- Cs4HF2Br (Pmmm, orthorhombic): GGA-PBEsol cell volume (8 atoms) 264.6 Å³
- TiSeTe (P-6m2, hexagonal): rev-vdW-DF2 unit-cell volume 146.4 Å³, number of atoms in the cell 6